Compound & Space group & Case & Method & Remark & Result \\
\hline
V$_{2}$RuIr & P2$_{1}$/m, no. 11 & - & r2SCAN & - & single-crystal elastic constant C44 118 GPa; single-crystal elastic constant C55 91.7 GPa; single-crystal elastic constant C66 112 GPa; single-crystal elastic constant C15 12.9 GPa \\
Ba2SrZr2O7 & I4/mmm & - & r2SCAN & - & Ba 5p orbital occupancy per atom 5.9; occupied Ba 5p band center relative to the valence band maximum -10.69 eV; Zr 4d orbital occupancy per atom 1.9; occupied Zr 4d band center relative to the valence band maximum -2.71 eV; O 2p orbital occupancy per atom 5.1; occupied O 2p band center relative to the valence band maximum -1.53 eV \\
FeU3(PO4)6 & R3 & - & r²SCAN+U & - & convex hull distance ΔE$_{hull}$ 0.0 meV atom⁻¹; density 4.07 g/cm³ \\
SrB$_{6}$ & Pm$\bar{3}$m, no. 221 & electrons & HSE06 with spin–orbit coupling & - & thermoelectric power (TEP) at 600 K with doping of 1e+18 per cubic centimetre -242 uV/K; thermoelectric power (TEP) at 600 K with doping of 1e+19 per cubic centimetre -306 uV/K; thermoelectric power (TEP) at 600 K with doping of 1e+20 per cubic centimetre -135 uV/K \\
Sr$_{2}$ZrIr$_{4}$Ge$_{3}$ & P$\bar{4}$m2, no. 115 & 193Ir Mössbauer spectrum & r2SCAN & - & ⟨δ⟩ relative to Ir metal 0.41 mm/s \\
CaScGe & P4/nmm, no. 129 & - & r2SCAN & - & net magnetic moment μ 0.33 μ_B/atom \\
Ca2Pt4GaSn3 & P-4m2 & - & r2SCAN & - & Ca 3d projected DOS at the Fermi level (states/eV per Ca atom) 0.38; Pt 5d projected DOS at the Fermi level (states/eV per Pt atom) 0.34; Ga 4s projected DOS at the Fermi level (states/eV per Ga atom) 0.047; Ga 4p projected DOS at the Fermi level (states/eV per Ga atom) 0.45; Sn 5s projected DOS at the Fermi level (states/eV per Sn atom) 0.045; Sn 5p projected DOS at the Fermi level (states/eV per Sn atom) 0.46 \\
BaMg$_{2}$P$_{2}$O$_{8}$ & R$\bar{3}$, no. 148 & - & r2SCAN & - & lowest optical phonon frequency at Γ (imaginary shown as negative) 90.56 cm^-1; mean κ$_{lat}$ (T = 300 K) 4.709 W m-1 K-1; κ$_{L}$ perpendicular to c at 300 K 6.009 W m-1 K-1; c-axis phonon thermal conductivity κ$_{ph}$ at T = 300 K 2.109 W m-1 K-1; directionally averaged lattice thermal conductivity at 300 K without isotope scattering 4.756 W m-1 K-1 \\
AgGaSn$_{2}$ & P4/mmm, no. 123 & - & r2SCAN & - & 400–700 nm absorption cross section per volume of a sphere in water in the small-particle limit 5.7 μm²/μm³; 700–1350 nm absorption cross section per volume of a sphere in water in the small-particle limit 1.6 μm²/μm³ \\
Ti$_{2}$SiC MAX phase & - & - & r2SCAN & - & formation enthalpy -0.86 eV per atom \\
Hf$_{4}$ZnSnC$_{2}$ & P$\bar{6}$m2, no. 187 & - & r2SCAN & - & wavelength of the dip in reflectivity 400 nm; reflectance at the dip 38 % \\
mcconnellite (CuCrO$_{2}$) & - & - & PBE+U & the highest polar mode's & Γ-point TO mode frequency 650 cm^-1 \\
LiNbO3-type ZnSnO3 & R3c & - & r2SCAN & - & electronic dielectric constant 4.33; ε$_{ion}$ 11.5; refractive index 2.08; birefringence magnitude 0.035; sub-bandgap reflectance 0.123; α$_{el}$ 7.05 Å³ per formula unit \\
P63/mmc InSe(0001) on F-43m BeSe(110) & - & - & r²SCAN+rVV10 with HSE06 band edges & - & VBO (InSe − BeSe) 0.67 eV; CBO (InSe − BeSe) -1.55 eV \\
V$_{2}$MnNi$_{9}$ & P4/mmm, no. 123 & - & r2SCAN & - & average Bader charge of V 1.16 e; average Bader charge of Mn 0.71 e; average Bader charge of Ni -0.34 e \\
Ta2O5 & C2 & electrons & HSE06 with spin–orbit coupling & - & thermoelectric power (TEP) at 300 K with doping of 1e+18 per cubic centimetre -583 uV/K; thermoelectric power (TEP) at 300 K with doping of 1e+19 per cubic centimetre -385 uV/K; thermoelectric power (TEP) at 300 K with doping of 1e+20 per cubic centimetre -198 uV/K; thermoelectric power (TEP) at 300 K with doping of 1e+21 per cubic centimetre -72 uV/K \\